According to RPBE, InB$_{2}$N$_{3}$ (Cm) has a volume of the unit cell of 135.7 Å³ and a number of formula units Z of 2.
According to PBEsol, RbKLiP (P6$_{3}$mc) has a volume of the unit cell (8 atoms) of 240.9 Å³.
At the r2SCAN+rVV10 level, Rb$_{3}$Mg$_{2}$PbBi$_{3}$ (Cmme) shows a volume of the unit cell (36 atoms) of 1353 Å³.
According to r2SCAN, YAsO$_{4}$ (P6$_{2}$22) has a volume of the unit cell (Z = 3) of 413.2 Å³.
At the PET-MAD-S 1.6+D3(BJ) (machine-learned potential) level, LaSCl (Pnma) shows a volume of the unit cell of 281.9 Å³ and a number of formula units Z of 4.
According to LDA, Cd$_{2}$Hg$_{2}$Se$_{3}$S (Pm) has a volume of the unit cell of 210.3 Å³ and a number of atoms in the cell of 8.
At the HSE06 level, Ir$_{2}$Ag (I4/mmm) shows a volume of the unit cell of 91.42 Å³ and a number of formula units Z of 2.
At the r2SCAN level, Ag$_{7}$V$_{2}$F$_{9}$ (P1) shows a volume of the unit cell of 271.6 Å³, a number of formula units Z of 1 and a volume per atom of 15.09 Å³.
According to r2SCAN, Al$_{3}$BC (P6$_{3}$/mmc) has a volume of the unit cell of 125.1 Å³ and a number of atoms in the cell of 10.
At the SevenNet-0 (machine-learned potential) level, LiAu$_{2}$ZnAl (P3m1) shows a volume of the unit cell of 88.58 Å³ and a number of atoms in the cell of 5.
At the r2SCAN level, BaMg3Al2Ge2O10Cl2 (C2) shows a volume of the unit cell (40 atoms) of 536.8 Å³ and a volume per atom of 13.42 Å³.
According to PBE, Hf$_{2}$ZrO$_{6}$ (P-3m1) has a volume of the unit cell (Z = 1) of 99.35 Å³.
According to PBE, Nd$_{2}$Co$_{3}$Ge$_{5}$ (Ibam) has a volume of the unit cell (Z = 4) of 686.0 Å³.
At the PBE level, AgBi$_{3}$ (Pm-3m) shows a volume of the unit cell of 115.7 Å³ and a number of atoms in the cell of 4.
According to BEEF-vdW, Bi2Ti4O11 (C2/m) has a volume of the unit cell of 432.3 Å³ and a number of atoms in the cell of 34.
According to r2SCAN, Cu$_{3}$AgHf$_{2}$S$_{4}$Se$_{2}$ (P1) has a volume of the unit cell (12 atoms) of 260.1 Å³.